DFT results

SnV3O8 (P1) was studied in r2SCAN+U, where its unit cell volume (Z = 1) equals 124.2 Å³ and its volume per atom equals 10.35 Å³.
Within PBEsol, AgCu5Al2 (R-3m) is found to have a unit cell volume (hexagonal axes) of 308.1 Å³ and a number of atoms in the cell of 24.
AuAg4Sn (Pm) was studied in r²SCAN, where its unit cell volume equals 110.8 Å³ and its number of formula units Z equals 1.
Within WC, Hf4CO (P2/m) is found to have a unit cell volume of 93.13 Å³, a number of atoms in the cell of 6 and a volume per atom of 15.52 Å³.
Within PBEsol, TaVSe5 (P2/m) is found to have a unit cell volume (Z = 2) of 376.7 Å³.
Within r2SCAN+rVV10, RbTlOsCl6 (C2) is found to have a unit cell volume (Z = 4) of 1085 Å³.
Within SCAN, BaMnGa3 (Pm-3m) is found to have a unit cell volume (Z = 1) of 110.2 Å³.
LuPtIn (P-62m) was studied in r²SCAN, where its unit cell volume (Z = 3) equals 186.8 Å³.
BN (Fmm2) was studied in r2SCAN+rVV10, where its unit cell volume equals 71.28 Å³, its number of atoms in the cell equals 8 and its volume per atom equals 8.910 Å³.
In3As2Sb (Cm) was studied in MACE-MPA-0 (machine-learned potential), where its unit cell volume (Z = 2) equals 382.5 Å³.
Within PET-MAD-S 1.6+D3(BJ) (machine-learned potential), rock-salt NaF (Fm-3m) is found to have a unit cell volume (8 atoms) of 95.14 Å³ and a volume per atom of 11.89 Å³.
Within r²SCAN, ScGaWO6 (P-31c) is found to have a unit cell volume of 194.4 Å³, a number of formula units Z of 2 and a volume per atom of 10.80 Å³.